DFT results

rVV10 gives GeGa₃SbS₇ (P3m1) a unit cell volume (Z = 1) of 249.9 Å³.
GGA-PBE predicts that GaTlMg₁₀ (C2) has a unit cell volume of 539.1 Å³ and a number of formula units Z of 2.
r²SCAN+rVV10 predicts that Cs2AgSbCl6 double perovskite (Fm-3m) has a unit cell volume (Z = 4) of 1196 Å³.
r²SCAN predicts that AgScLa₂ (Imm2) has a unit cell volume (Z = 2) of 233.0 Å³ and a volume per atom of 29.13 Å³.
HSE predicts that Ga₂Ag₂STe₃ (C2) has a unit cell volume of 453.8 Å³ and a number of formula units Z of 2.
GGA-PBEsol predicts that Ni₂NbSi₂ (Fmmm) has a unit cell volume of 253.3 Å³ and a number of formula units Z of 4.
GGA-PBEsol predicts that Cr4AlN3 (P63/mmc) has a unit cell volume of 154.5 Å³, a number of formula units Z of 2 and a volume per atom of 9.655 Å³.
SevenNet-l3i5 (machine-learned potential) predicts that ordered CoGa₀.₅Al₀.₅ (P4/mmm) has a unit cell volume of 47.21 Å³ and a number of atoms in the cell of 4.